Calculated properties

Na₁₅Sn₄ReO₁₈F₂ (P1̄) was studied in r2SCAN+rVV10, where its E_form equals -2.0 eV/atom.

Within WC, Cu₄Al₄Se₇S (Imm2) (remark: doubtful: it includes the strain energy of another functional's geometry) is found to have an E_form of -0.6 eV/atom.